Computed values

[PBEsol+U] Gd₂CF₂ (space group P3̄m1, No. 164) (remark: other calculations of this phase find no net moment): magnetic moment = 14.0 μB/formula unit
[DFT-r2SCAN] La₂NiPdO₆ (space group P2₁/c, No. 14): total magnetic moment = 0.00 μB/formula unit
[optB86b-vdW] Co₂B (space group I4/mcm, No. 140): magnetic moment = 2.0 μB per formula unit
[DFT-PBE] Os₂TaGa (space group Fm3̄m, No. 225): total spin moment per formula unit = 0.00 μB
[DFT-PBEsol] Sc₆Zr₂Fe (space group I4/mmm, No. 139): net magnetic moment = 0.00 μB/formula unit
[DFT-r2SCAN] Ti3Cu2O (space group P4132) (remark: the magnetic order is undecided): magnetic moment per formula unit = 0.00 μB
[DFT-r2SCAN] K2TiSi3O9 (space group P63/m): magnetic moment = 0.00 μB/formula unit
[r²SCAN+U] Ni3OsO6 (space group R3): net magnetic moment = 0.00 μB/formula unit
[DFT-r2SCAN] Na₂SrSn (space group F4̄3m, No. 216): total spin moment = 0.00 μB/formula unit
[DFT-r2SCAN] LiBiF₄ (space group I4₁/a, No. 88): magnetic moment = 0.00 μB/formula unit
[DFT-r2SCAN] Hf4Ge3 (space group I-43d): net moment per formula unit = 0.00 μB
[r²SCAN+rVV10] Bi₂IBr (space group C2/m, No. 12): net magnetic moment = 0.00 μB per formula unit
[DFT-r2SCAN] BaMnInF₇ (space group C2/c, No. 15) (remark: another spin order may be lower): net magnetic moment = 5.0 μB per formula unit
[DFT-PBEsol] Pu₂Rh₂In (space group P4/mbm, No. 127): net moment = 9.82 μB/formula unit
[DFT-r2SCAN] Ba3Yb2O5Cl2 (space group I4/mmm): magnetic moment per formula unit = 0.00 μB
[DFT-r2SCAN] FeRh₃Al₄ (space group Im3̄m, No. 229) (remark: the magnetic order is undecided): total magnetic moment = 0.00 μB/formula unit
[r²SCAN+rVV10] LaNiSi (space group Cmce, No. 64): total spin moment = 0.00 μB per formula unit
[DFT-r2SCAN] Ir₂Co₂PdAl₅ (space group C2/m, No. 12) (remark: another spin order may be lower): magnetic moment = 1.80 μB per formula unit
[r²SCAN+rVV10] Cu₃SF (space group P1, No. 1): total magnetic moment per formula unit = 0.1 μB
[DFT-HSE06] TlTaS₃ (space group P6₃mc, No. 186): total magnetization per formula unit = 0.00 Bohr magnetons
[r²SCAN+rVV10] MoBS₃ (space group P3̄m1, No. 164): total magnetic moment per formula unit = 0.00 μB
[optPBE-vdW] SrAgVTe₃ (space group P2₁/m, No. 11): total spin moment per formula unit = 2.03 μB
[r²SCAN+U] LaMnRhO₄ (space group P1̄, No. 2) (remark: the magnetic order is undecided): total magnetic moment = 3.95 μB/formula unit
[DFT-r2SCAN] In₃Sb₄Se₃ (space group P3̄m1, No. 164): magnetic moment = 0.00 μB/formula unit
[DFT (LDA)] MgCoNiIn (space group F-43m): magnetic moment = 0.00 μB/formula unit
[DFT-r2SCAN] Ba₆Ru₃O₁₄ (space group P3, No. 143): net magnetic moment = 0.00 μB per formula unit
[PBEsol+SOC] WCo₂ (space group Immm, No. 71) (remark: another spin order may be lower): total magnetic moment per formula unit = 0.83 μB
[DFT-r2SCAN] Ba₃TiN₃ (space group P6₃/m, No. 176): net magnetic moment = 0.00 μB per formula unit
[r²SCAN+rVV10] CdZnI₄ (space group Pm, No. 6): total spin moment per formula unit = 0.00 μB
[HISS] CrGe₄ (space group Im3̄m, No. 229) (remark: other calculations of this phase find no net moment): total magnetic moment = 2.88 μB/formula unit
[DFT-r2SCAN] YTaRu₃OsSn₂ (space group R3m, No. 160): total magnetization per formula unit = 0.00 Bohr magnetons
[DFT-r2SCAN] NiRhGe (space group P6̄2m, No. 189): total magnetic moment per formula unit = 0.00 μB